DFT results

Q: What does PET-OMat-S (machine-learned potential) give for TiPtSiGe in No. 31?
A: The cell volume (8 atoms) is 129.8 Å³ and the volume per atom is 16.23 Å³.

Task: estimate the r2SCAN+U result for Li2NpSnBr8 in No. 2.
Answer: volume of the conventional unit cell (12 atoms) 393.7 Å³

Task: estimate the r2SCAN+rVV10 result for TlZnAsSe3 in No. 11.
Answer: unit cell volume 308.9 Å³ and number of formula units Z 2

Q: What does LAK give for Ni3Cu3Sn2 in No. 38?
A: The unit cell volume is 223.4 Å³ and the number of formula units Z is 2.